With r2SCAN+rVV10, we obtain for Ba2AgHfS5 (Cmc21) a PDOS(EF) of silver 4d orbitals per eV per atom of Ag of 0.43, a PDOS(EF) of barium 5d orbitals per eV per atom of Ba of 0.050, a PDOS(EF) of hafnium 5d orbitals per eV per atom of Hf of 0.048 and a PDOS(EF) of sulfur 3p orbitals per eV per atom of S of 0.39.

Calculations on the point defect Al_i in GaAl3N4 (Pm) with DFT-HSE06 yield a (0/-) thermodynamic transition level above the valence band edge of 4.56 eV and a (0/-) thermodynamic transition level below the conduction band edge of 0.37 eV.

With r2SCAN+U+rVV10, we obtain for KVBrCl4 (C2/m) an electron effective mass along a direction 10° from the reciprocal axis c* of 5.3 m0, an electron effective mass along the b axis of 8.2 m0 and a me* at 10° from a of 9.4 m0.

With r2SCAN+rVV10, we obtain for C26H6F10N2 (P-1) an elastic tensor component C45 of 1.5 GPa, an elastic tensor component C46 of -2.4 GPa and an elastic tensor component C56 of -0.1 GPa.

With r2SCAN+rVV10 with HSE06 band edges, we obtain for La on Ba's site in Ba4TiSb4 (P42/nmc) (in the growth that favours it most) a defect formation energy E^f for a mid-gap Fermi level of 0.58 eV.

Calculations on YCu4Ag (F-43m) with DFT-r2SCAN yield a reflectivity (450 nm) of 51 %, a reflectivity (550 nm) of 61 %, a reflectivity (633 nm) of 58 % and a reflectivity (650 nm) of 57 %.

Calculations on YFeGe2O7 (C2/m) with r2SCAN+U yield an antiferromagnetic transition temperature of 43 K, a mean-field transition temperature TMF of 71 K, a TCW of -75 K, a bandwidth of the spin-wave dispersion of 7.5 meV, a spin-wave velocity vsw (maximum) of 4.8 km s⁻¹ and a velocity of the slowest spin waves of 1.0 km s⁻¹.

Calculations on Co6AuP4 (P-6m2) with DFT-r2SCAN yield a largest magnetic moment from the spin density integrated over an atomic sphere of 0.55 μ_B.

Calculations on CsVBr6 (C2/m) with DFT-HSE06 yield a heat of formation of -1.07 eV/atom.

With r2SCAN+rVV10+SOC, we obtain for In4GeSb2S (I-42m) a heat of formation of -0.24 eV/atom.

Calculations on MgPtO3 (R3c) with G0W0@r2SCAN, before the exciton yield a one-shot GW bandgap before subtracting the exciton binding energy of 2.69 eV.

With r2SCAN+U, we obtain for TmFeO3 (Pnma) (remark: 4f moments left out) a m_spin(Fe) of 3.93 μ_B.

Calculations on ScPt2In7 (I4/mmm) with DFT-r2SCAN yield a colour parameter L* of 82, an a* value of -1, a CIELAB b* of 2 and a C* (CIELAB color) of 2.

With DFT-r2SCAN, we obtain for SrMgZnSn2 (P4/nmm) a B0 of 48 GPa.

Calculations on BaV2O2F8 (P-1) with r2SCAN+rVV10 yield a Ba-site Vzz of 3.81 ×10²¹ V/m², a ηQ(Ba) of 0.89, a Ba quadrupolar coupling magnitude of 21.7 MHz, a highest Ba NQR frequency of 12.2 MHz, a V-site Vzz of -1.19 ×10²¹ V/m² and a ηQ(V) of 0.84.

Calculations on Ca2La3Ru (Immm) with DFT-r2SCAN yield a shear elastic modulus of 11.8 GPa, a Young's modulus E of 30.0 GPa, a Poisson's ratio σ of 0.27, a D_calc of 4.34 g/cm3, a bulk modulus (K) of 20.8 GPa and a universal elastic anisotropy index of 0.61.

Calculations on La5Ni2Zn (I4/mcm) with DFT-r2SCAN yield a bare plasma frequency ωpl of 2.29 eV, a r.m.s. Fermi speed of 2.39 ×10⁵ m/s, a product of electrical resistivity ρ and carrier mean free path λ of 25.5 ×10⁻¹⁶ Ω m², a plasma frequency along the direction where it is lowest of 2.24 eV, a maximum plasma frequency of 2.40 eV and a ρλ product along the best axis of 23.2 ×10⁻¹⁶ Ω m².

Calculations on Pt(111) on InTaO4(010) (wolframite structure) with r2SCAN+rVV10 (remark: this method failed a lab check: a work of adhesion's change between two substrates) yield a work of separation of 1.49 J/m^2, an adhesion energy Wad (capped at twice the metal's surface energy) of 1.49 J/m^2 and a contact angle θ of 107 deg.

With DFT-r2SCAN, we obtain for Hf2Mn3Ga (R-3m) (at 20 GPa) a cell length a of 4.746 Å, a length of lattice vector c of 12.10 Å, a D_calc of 12.49 g/cm3, an average distance from each atom to its closest neighbor of 2.520 Å, a minimum first-shell distance around Ga of 2.437 Å and a maximum distance from Ga to its first-shell neighbors of 2.437 Å.

Calculations on Sc4Ag (C2/m) with DFT-r2SCAN yield a D_calc of 4.13 g/cm3.

Calculations on CaMgTi2O6 (R3) with DFT-r2SCAN (remark: signs depend on the cell's orientation) yield a second-order NLO tensor element d33 of -2.79 pm/V, a second-order NLO tensor element d11 of -1.09 pm/V, a second-order NLO tensor element d22 of -0.65 pm/V and a second-order NLO tensor element d31 of -0.09 pm/V.

With DFT-r2SCAN, we obtain for Sc2Ru3Sn (Cmmm) an electronic DOS at the Fermi energy of 0.57 per eV per atom.

Calculations on Na3AcBi2Se6 (C2/m) with r2SCAN shifted to the HSE06 gap+SOC yield a refractive index n (λ → ∞) of 2.94, a high-frequency relative permittivity of 8.63, an index of refraction at 589 nm of 3.86, a birefringence Δn at long wavelengths of 0.197, an optical anisotropy Δn (589 nm) of 0.549 and a direct-transition absorption onset at α = 1 × 10⁴ cm⁻¹ of 2.13 eV.

Calculations on Cu3InGa2Te6 (Cm) with DFT-r2SCAN yield a V/N of 28.4 Å^3/atom.

With r2SCAN with HSE06 band edges, we obtain for the point defect Co_Ge in diamond-cubic germanium (Fd-3m) (in the growth that favours it most) (remark: further charges may be stable) a defect formation energy E^f for a mid-gap Fermi level of 1.47 eV.

With r2SCAN+SOC, we obtain for K3BeF5 (I4/mcm) a magnitude of the valence-band spin splitting of 0.00 meV, a linear spin-splitting coefficient for holes of 0.00 eV Å, a conduction band spin-splitting energy of 0.00 meV and a conduction band spin splitting parameter αc of 0.00 eV Å.

Calculations on the (100) surface of CsOH·3H2O (P21/c) (ending in 2 H over 2 O, from the bulk band edges) with DFT-HSE06 yield a CBM depth below vacuum of 0.53 eV.

Calculations on CsRb2MnO4 (I-42m) (at 0.5 GPa) with DFT-HSE06 yield a calculated band-gap energy of 3.77 eV.

Calculations on Re2Pt2Se5Te3 (P3m1) with rMS-RPBEl yield a D(E) averaged from about 0.4 eV below to about 0.4 eV above EF of 0.530 states/eV per atom and a spin polarization around the Fermi energy of 10.22 %.

Calculations on NH4FePO4·H2O (Pc) with r2SCAN+U+rVV10 yield an upper limit of the energy barrier to polarisation reversal of 221 meV atom⁻¹.

Calculations on LiSr2AgO4 (P4/mmm) (-1.5% uniaxial strain along [001]) with DFT-r2SCAN yield a V/N of 13.7 Å^3/atom.

Calculations on CsMn(HSO4)(SO4)·2H2O (P1) with r2SCAN+U yield a μ0M of 0.25 T.